Calculated properties

crystal & symmetry & system & theory & remark & result \\
\hline
Ba$_3$U$_2$SnS$_9$ & P$\bar{3}$m1, trigonal & - & HSE06 & - & calculated E$_{gap}$ 0.95 eV \\
Li$_5$Ta$_3$O$_{10}$ & P$\bar{1}$, triclinic & - & r2SCAN & - & volume per atom 10.7 Å3/atom \\
Y$_4$SnGeC & Cmcm, orthorhombic & - & r2SCAN & - & interband part of Im ε(ω) at a photon energy of 0.5 eV 21; interband part of Im ε(ω) at a photon energy of 0.75 eV 22; interband part of Im ε(ω) at a photon energy of 1 eV 17; interband part of Im ε(ω) at a photon energy of 1.25 eV 15; interband part of Im ε(ω) at a photon energy of 1.5 eV 15; interband part of Im ε(ω) at a photon energy of 2 eV 18 \\
platinum disulfide & R$\bar{3}$m, rhombohedral & conduction electrons & r2SCAN with spin–orbit coupling & - & peak τ-scaled power factor σS²/τ at 300 K under the constraint abs(S) ≥ 100 μV K⁻¹ 23 ×10¹⁰ W/(m K² s) \\
K$_3$ScSi$_2$O$_7$ & P6$_3$/mmc, hexagonal & - & r2SCAN & - & high-frequency dielectric constant 2.76; ionic permittivity 5.76; optical index n 1.66; optical birefringence 0.021; R (below E$_g$) 0.062; electronic polarisability 16.5 Å³ per formula unit \\
Tm$_2$MgTiO$_6$ & P2$_1$/c, monoclinic & - & r2SCAN+rVV10 & - & formation enthalpy -3.71 eV per atom \\
TaRu$_3$ & R$\bar{3}$m, rhombohedral & - & r2SCAN & - & lightness (L*) 82; CIELAB a* 1; CIELAB b* 1; chroma (C*$_{ab}$) 1 \\
CdIn$_2$SiAs$_4$ & I$\bar{4}$2m, tetragonal & Li$_\text{Cd}$ & a hydrogen-like model (on r2SCAN+rVV10's band mass) & a hydrogen-like estimate & acceptor level above the VBM 0.02 eV; depth of the defect's deepest level from the nearer band edge 0.02 eV \\
MgB$_2$(10$\bar{1}$1)/Ni$_2$Si(001) & - & - & r2SCAN+rVV10 & - & W$_{sep}$ 3.23 J/m2; shortest nearest-neighbor distance across the interface 1.97 Å; contact potential difference -0.976 eV \\
hexagonal Rb$_3$Bi & P6$_3$/mmc, hexagonal & - & r2SCAN+rVV10 & - & effective mass of electrons 0.11 m_e \\
La$_5$GaTe$_8$ & I$\bar{4}$, tetragonal & - & r2SCAN+rVV10 & - & rigidity modulus 25.4 GPa; E 65.3 GPa; Poisson's ratio 0.28; mass density 6.57 g/cc; K 50.3 GPa; universal anisotropy factor A$_U$ 0.42 \\
YbSnBr$_4$ & P2/m, monoclinic & - & r2SCAN+rVV10 & - & volume per atom 32.6 Å3/atom \\